DFT results

| Crystal | Symmetry | Theory | Electron effective mass m* [m₀] |
|---|---|---|---|
| Rb2KAgO | P4/mmm | r2SCAN+rVV10 | 0.37 |